Compound, Symmetry, Functional, Elastic tensor component C44 [GPa], Poisson's ratio (Hill), Isotropic aggregate VP [km/s], Aggregate shear-wave velocity VS [km/s], θD^el [K]
CsH2I4K, I422, PET-MAD-S 1.6 (machine-learned potential), 4.14, 0.293, 2.087, 1.130, 110.8